Computed values

| compound | space group | functional | remark | result |
|---|---|---|---|---|
| TiAuZnAl | Pmmm, No. 47 | SG4 | - | unit cell volume (4 atoms) 61.39 Å³ |
| Ca3Mg6BiSb2As3 | P31m | hybrid DFT (HSE06) | - | unit cell volume (Z = 1) 391.2 Å³ |
| Zr2GeAsTe2 | P-4m2, No. 115 | r2SCAN+rVV10+SOC | - | unit cell volume (6 atoms) 131.9 Å³; volume per atom 21.98 Å³ |
| Rh2SiB | P-3m1, No. 164 | DFT (r2SCAN) | - | unit cell volume 48.56 Å³; number of formula units Z 1 |
| BaAu6Ge4 | P1, No. 1 | DFT (r2SCAN) | - | unit cell volume (11 atoms) 239.1 Å³; volume per atom 21.74 Å³ |
| NaInF4 | R-3m, No. 166 | rev-vdW-DF2 | - | unit cell volume (hexagonal axes, Z = 3) 237.5 Å³ |
| TiMo3 | P4/nmm, No. 129 | DFT-PBEsol | - | unit cell volume (8 atoms) 122.4 Å³; volume per atom 15.30 Å³ |
| Al4O4TeSe | Cmmm | SevenNet-l3i5 (machine-learned potential) | - | unit cell volume 260.9 Å³; number of formula units Z 2; volume per atom 13.05 Å³ |
| Na2NiRh3Si4 | Pmm2 | r2SCAN+rVV10 | - | unit cell volume (10 atoms) 158.3 Å³; volume per atom 15.83 Å³ |
| Rb2CeAg2Se4 | C2/m, No. 12 | r2SCAN+rVV10 | - | unit cell volume 503.3 Å³; number of formula units Z 2 |
| LiMg4PdAu2 | R-3m, No. 166 | DFT (r2SCAN) | - | unit cell volume (hexagonal axes, Z = 3) 407.3 Å³ |
| MgHfSe3 | R-3, No. 148 | DFT (r2SCAN) | - | unit cell volume (hexagonal axes) 718.8 Å³; number of atoms in the cell 30 |
| V6SnSb | Pm-3, No. 200 | DFT-PBEsol | - | unit cell volume 116.6 Å³; number of formula units Z 1; volume per atom 14.58 Å³ |
| TiCu2Ir | Pmm2 | DFT (r2SCAN) | - | unit cell volume 53.65 Å³; number of atoms in the cell 4 |
| IrRhP4 | Pc | rSCAN | - | unit cell volume (Z = 2) 182.9 Å³ |
| In2GaAlAs4 | Cm, No. 8 | DFT-PBEsol | - | unit cell volume 406.2 Å³; number of formula units Z 2; volume per atom 25.39 Å³ |
| Y6LuGaO | F-43m, No. 216 | DFT-PBEsol | - | unit cell volume (Z = 4) 900.9 Å³ |
| Ca8TaMo15O32 | C2 | r2SCAN+U | - | unit cell volume (112 atoms) 1415 Å³ |
| C16H40Br6Mg4O5 | I-4, No. 82 | r2SCAN+rVV10 | - | unit cell volume (142 atoms) 1563 Å³; volume per atom 11.01 Å³ |
| Fe6PtPdIr2 | P4mm | MACE-MPA-0 (machine-learned potential) | not the ground state | unit cell volume 133.6 Å³; number of atoms in the cell 10 |
| Cd2GeSn3Se6 | C2/m | HISS | - | unit cell volume 595.1 Å³; number of atoms in the cell 24 |
| Ba3Ti2PbO9 | Amm2, No. 38 | DFT-PBE | - | unit cell volume 424.5 Å³; number of formula units Z 2 |
| C10H12O4 | P-1 | r2SCAN+rVV10 | - | unit cell volume (Z = 2) 460.2 Å³; volume per atom 8.850 Å³ |
| TaNb3Ru2Si4 | Cm, No. 8 | hybrid DFT (HSE06) | - | unit cell volume 296.0 Å³; number of atoms in the cell 20 |